Simulation summary

rVV10 run on MoSnO2 [C2/m] finished: cell volume V (8 atoms) = 121.0 Å³
Stillinger-Weber (force field) run on Hg4Se2STe [Amm2, no. 38] finished: volume of the unit cell = 457.6 Å³, number of formula units Z = 2